CrMgF5 (space group C2/c) / r2SCAN+U / conventional cell volume (Z = 4): 334.0 Å³